Dy5AuTl4 intermetallic in No. 123 / Meep, on r2SCAN / wire grid's extinction ratio at 365 nm: 23.2 dB / wire grid's transmittance at 365 nm: 66 %